Simulation summary

We ran phonons alone in r2SCAN, at 300 K on ZrNbC2 (space group P4/nmm) and found that its r2SCAN electron mean free path at 300 K is 2.9 nm.